First-principles data

HSE06 hybrid DFT run on Na2AgPaSe4 in #10 finished: theoretical band gap = 1.39 eV
r²SCAN+rVV10 run on amorphous Sb49Se51 (remark: a learned potential made the glass) finished: density = 5.405 g/cm³, Young's modulus = 21.256 GPa, mean coordination = 2.637, mean bond length = 2.699 Å, formation energy = -0.132 eV/atom
r²SCAN+rVV10 run on CsTcH2Br8 in #2 finished: energy above hull = 58 meV/atom, cohesive energy = 2.66 eV/atom, density = 4.30 g/cm³
PBEsol0 run on InGa5AsSb5 in #156, [0001] axis strained by +2.4%, remaining dimensions unchanged finished: theoretical smallest direct gap = 0.934 eV
HSE06 hybrid DFT run on Sr2Cu in #139 (remark: doubtful) finished: density of states within about 0.2 eV of the Fermi level = 0.813 states/eV per atom, mean Fermi velocity = 4.609 10⁵ m/s
r²SCAN+rVV10 with HSE06 band edges run on rhombohedral RbTbSe2(10-14)/hexagonal MoTe2(0001) heterojunction (remark: 4f levels left out) finished: valence offset (film less substrate) = -0.0579 eV, conduction offset (film less substrate) = 1.27 eV
r²SCAN+U run on Co6OF11 in #8 finished: electron effective mass = 31.00 electron masses
RPA run on α-Na3AlF6, using the r²SCAN-relaxed structure finished: formation energy = -3.41 eV per atom; vs measured: formation enthalpy -3309.5 kJ/mol (α, 298 K)
r2SCAN meta-GGA run on K2ZrSi3O9 in #176 finished: quadrupole coupling size (Zr) = 6.21 MHz, highest NQR line (Zr) = 1.86 MHz, field gradient Vzz (Si) = 3.18 ×10²¹ V/m², field gradient's asymmetry (Si) = 0.95
r²SCAN with HSE06 band edges run on LaAlO3 in Cmcm, Mg on La's site, site 8e at 0.33 0 0 finished: unpaired electrons (charge +2) = 1, unpaired electrons (charge +1) = 0.00, unpaired electrons (charge 0) = 1, unpaired electrons (charge -1) = 0.00
r²SCAN+U run on FePaV2O6 in #1 finished: hole mass (at 21° from the normal to the bc plane) = 7.5 m_e, hole mass (at 7° from [011]) = 38 m_e
DFT (PBEsol) run on PdAuO2 in R-3m finished: formation energy = 0.11 eV per atom
r²SCAN+U run on gaudefroyite (Ca4Mn3O3(BO3)3(CO3)) finished: site moments (Mn) = 3.31 μB
r2SCAN meta-GGA run on Ca2TiRh5B2 in #127 finished: reflectance (450 nm) = 48 %, reflectance (550 nm) = 48 %, reflectance (633 nm) = 46 %, reflectance (650 nm) = 46 %
r²SCAN+rVV10 run on AgICl5 in #2 finished: energy above hull = 40 meV/atom, cohesive energy = 2.01 eV/atom, density = 3.25 g/cm³, formation energy with spin-orbit coupling = -0.411 eV/atom
r2SCAN meta-GGA run on VAu in #12 finished: elastic constant (C44) = 46.3 GPa, elastic constant (C55) = 56.0 GPa, elastic constant (C66) = 65.1 GPa, elastic constant (C15) = -0.8 GPa, elastic constant (C25) = -2.4 GPa, elastic constant (C35) = -5.9 GPa